crystal & space group & system & measured & functional & remark & result \\
\hline
CrP$_{2}$F & Cmcm & - & - & r2SCAN & - & average Cr Bader charge 1.28 e; average P Bader charge -0.22 e; average F Bader charge -0.84 e \\
amorphous Zr73Al27 & - & - & - & r2SCAN & a learned potential made the glass & harmonic specific heat at 100 K 0.215 J/g·K; harmonic specific heat at 150 K 0.268 J/g·K; harmonic specific heat at 200 K 0.294 J/g·K; harmonic specific heat at 250 K 0.308 J/g·K; harmonic specific heat at 300 K 0.317 J/g·K; harmonic specific heat at 400 K 0.325 J/g·K \\
Ga2Al2BP5 & R3m & - & - & GFN1-xTB (tight binding) & - & lowest optical-branch frequency at the BZ center (negative for an imaginary mode) 52.97 1/cm \\
AlGa$_{2}$Cu$_{3}$ & P4/mmm & in the unit cell of Ni$_{3}$Ga$_{2}$Al & - & LDA & - & DOS near E$_{F}$ (about ±0.2 eV) 0.311 states/eV per atom \\
Al$_{2}$V$_{3}$ & C2/c & - & - & r2SCAN & - & L* 80; CIE a* 0.00; b* 1; chroma in the CIE L*a*b* colour space 1 \\
In2GaAlSb4 & #82 & - & - & PBEsol & - & lowest optical-branch frequency at the BZ center (negative for an imaginary mode) 43.15 1/cm; orientation-averaged phonon thermal conductivity at 300 K 11.51 W/m-K; lattice thermal conductivity κ$_{⊥}$ (normal to c) at 300 K 11.89 W/m-K; κ$_{L}$ along the c axis at 300 K 10.73 W/m-K; lattice thermal conductivity (κ$_{xx}$ + κ$_{yy}$ + κ$_{zz}$)/3 at 300 K with one isotope per element 11.56 W/m-K \\
V$_{3}$Sc$_{2}$Na$_{3}$O$_{12}$ & Ia-3d & - & - & r2SCAN & - & valence-band separation E$_{v1}$ − E$_{v2}$ 0.00 eV \\
CoFe$_{3}$Sc$_{2}$ & R-3m & - & - & r2SCAN & - & volume per atom 14.5 Å^3/atom \\
Zn$_{3}$Ag$_{4}$La$_{2}$ & Fmmm & - & - & r2SCAN & - & La 5d PDOS at E$_{F}$ (states/eV/La atom) 1.08; La 4f PDOS at E$_{F}$ (states/eV/La atom) 0.11; Ag 4d PDOS at E$_{F}$ (states/eV/Ag atom) 0.036; Zn 3d PDOS at E$_{F}$ (states/eV/Zn atom) 0.009 \\
Fe2PdO5 & C2/c & - & - & r²SCAN+U & - & average volume of iron atoms by Bader partitioning 7.8 Å^3; average volume of palladium atoms by Bader partitioning 10.9 Å^3; average volume of oxygen atoms by Bader partitioning 11.7 Å^3 \\
SnGe3O8 & Immm & - & - & r2SCAN & - & C$_{44}$ 53.9 GPa; C$_{55}$ 108 GPa; C$_{66}$ 161 GPa \\
rhombohedral GeTe(11-20) grown on monoclinic Ba$_{2}$TiO$_{4}$(10-1) & - & - & - & r²SCAN+rVV10 & - & interface separation energy 0.85 J/m²; shortest distance across the interface 1.87 Å; dipole potential step across the interface 2.08 eV \\
ScPt/ZnO(000-1) interface & - & - & - & r2SCAN & - & interface energy E$_{int}$ -3.84 J/m² \\
alpha-Cd3P2 & P42/nmc & - & formation enthalpy -113 kJ/mol (298 K) & BEEF-vdW & - & formation energy per atom -0.06 eV atom⁻¹ \\
Sn$_{2}$ZnBeAs$_{4}$ & I-4 & - & - & r2SCAN & - & C$_{11}$ 102 GPa; C$_{12}$ 47.2 GPa; C$_{13}$ 45.7 GPa; C$_{33}$ 105 GPa; C$_{44}$ 51.5 GPa; C$_{66}$ 52.7 GPa \\
Cr/β-Ga$_{2}$O$_{3}$(001) interface & - & - & - & r²SCAN with HSE06 band edges & this method failed its lab check & electron injection barrier 0.21 eV; hole injection barrier 3.97 eV \\
Li3Sm3Te2O12 & Ia-3d & - & - & HSE06 & - & formation energy per atom -2.40 eV atom⁻¹ \\
Na$_{2}$As$_{7}$Te$_{12}$ & C2/m & - & - & r2SCAN & - & volume per atom 28.7 Å^3/atom \\
BTaO4 & F-43m & - & - & HISS+SOC & - & calculated band gap E$_{g}$ 7.16 eV \\
Zn$_{4}$P$_{6}$S$_{18}$ & C2/m & - & - & r²SCAN and r²SCAN+rVV10 & - & maximum polar LO phonon wavenumber 640 1/cm \\
Cu2ZnSnSe4 & I-42m & interstitial H, in the growth that favours it most & - & r²SCAN with HSE06 band edges & - & defect formation energy E^f for a mid-gap Fermi level 1.49 eV \\
Na2Sc2ZrSe6 & C2/m & - & - & r²SCAN+rVV10 & - & ΔE$_{hull}$ 6 meV per atom; E$_{coh}$ 4.75 eV atom⁻¹; mass density 4.34 g/cc \\
Ni$_{4}$Mn$_{3}$Co & P4/mmm & uniaxial [110] strain of +0.8% & - & PBEsol & not the ground state & lowest optical-branch frequency at the BZ center (negative for an imaginary mode) 93.78 1/cm \\
CaPdTe & P63/mmc & at 300 K & - & r2SCAN & - & lattice thermal conductivity 1.2 W/m-K; phonon thermal conductivity of the isotopically pure crystal 1.2 W/m-K; polycrystalline lattice thermal conductivity (100 nm grain size) 0.98 W/m-K; lattice heat diffusivity 0.70 mm²/s; volumetric heat capacity at constant volume 1.67 MJ/(m³ K); heat-capacity-weighted mean anharmonic linewidth relative to frequency (%) 5.5 \\